Simulation summary

Within r2SCAN+U, cubic O6 Pu1 Ra2 Sc1 (Fm-3m, no. 225) is found to have an average QTAIM charge of Ra of 1.61 e, an average QTAIM charge of Sc of 2.10 e, an average QTAIM charge of Pu of 2.55 e and an average QTAIM charge of O of -1.31 e. PbSiH2F8 (C2/m) was studied in r2SCAN+rVV10, where its average QTAIM charge of Pb equals 1.69 e, its average QTAIM charge of Si equals 3.41 e, its average QTAIM charge of H equals 0.75 e and its average QTAIM charge of F equals -0.83 e. rhombohedral Ag1 Au1 Sn1 (R-3m, no. 166) was studied in r2SCAN, where its average QTAIM charge of Ag equals 0.05 e, its average QTAIM charge of Au equals -0.60 e and its average QTAIM charge of Sn equals 0.55 e. Within r2SCAN, tetragonal Ge3 La2 Rh4 Ti1 (P-4m2, no. 115) is found to have an average QTAIM charge of La of 1.54 e, an average QTAIM charge of Ti of 1.29 e, an average QTAIM charge of Rh of -0.97 e and an average QTAIM charge of Ge of -0.16 e. Within r2SCAN, rhombohedral O6 Sc1 Yb3 (R-3, no. 148) is found to have an average QTAIM charge of Yb of 2.13 e, an average QTAIM charge of Sc of 2.09 e and an average QTAIM charge of O of -1.41 e. monoclinic Cr1 Fe1 Ni1 O4 (P2_1, no. 4) was studied in r2SCAN+U, where its average QTAIM charge of Ni equals 1.34 e, its average QTAIM charge of Fe equals 1.91 e, its average QTAIM charge of Cr equals 1.86 e and its average QTAIM charge of O equals -1.27 e. Within r2SCAN, monoclinic Cu1 K1 S1 Se1 Te1 Ti1 (P2_1/m, no. 11) is found to have an average QTAIM charge of K of 0.81 e, an average QTAIM charge of Cu of 0.31 e, an average QTAIM charge of Ti of 1.72 e, an average QTAIM charge of Te of -0.79 e, an average QTAIM charge of Se of -0.92 e and an average QTAIM charge of S of -1.14 e. Within r2SCAN, cubic Ba6 Ni25 S27 (Pm-3m, no. 221) is found to have an average QTAIM charge of Ba of 1.46 e, an average QTAIM charge of Ni of 0.53 e and an average QTAIM charge of S of -0.82 e. monoclinic Cu1 Sc1 Se3 Tl1 (P2_1/m, no. 11) was studied in r2SCAN+rVV10, where its average QTAIM charge of Tl equals 0.63 e, its average QTAIM charge of Cu equals 0.40 e, its average QTAIM charge of Sc equals 1.77 e and its average QTAIM charge of Se equals -0.93 e. Within r2SCAN, tetragonal Bi1 Co2 Ho5 (I4/mcm, no. 140) is found to have an average QTAIM charge of Ho of 1.15 e, an average QTAIM charge of Co of -1.93 e and an average QTAIM charge of Bi of -1.89 e. hexagonal B2 Ir3 Zr1 (P6/mmm, no. 191) was studied in r2SCAN, where its average QTAIM charge of Zr equals 1.69 e, its average QTAIM charge of Ir equals -0.63 e and its average QTAIM charge of B equals 0.09 e. orthorhombic Au5 Zn3 (Immm, no. 71) was studied in r2SCAN, where its average QTAIM charge of Au equals -0.38 e and its average QTAIM charge of Zn equals 0.64 e. orthorhombic K1 Nb3 O12 Se2 (Pbcm, no. 57) was studied in r2SCAN, where its average QTAIM charge of K equals 0.90 e, its average QTAIM charge of Nb equals 2.90 e, its average QTAIM charge of Se equals 2.16 e and its average QTAIM charge of O equals -1.16 e. monoclinic K2 Se5 Ti2 (C2/c, no. 15) was studied in r2SCAN+rVV10, where its average QTAIM charge of K equals 0.81 e, its average QTAIM charge of Ti equals 1.71 e and its average QTAIM charge of Se equals -1.01 e. Cu2MgO4 (I41/amd) was studied in r2SCAN, where its average QTAIM charge of Cu equals 1.33 e, its average QTAIM charge of Mg equals 1.76 e and its average QTAIM charge of O equals -1.11 e. TlMnBr2Cl (P4/mmm) was studied in r2SCAN+U+rVV10, where its average QTAIM charge of Tl equals 0.77 e, its average QTAIM charge of Mn equals 1.40 e, its average QTAIM charge of Br equals -0.71 e and its average QTAIM charge of Cl equals -0.76 e.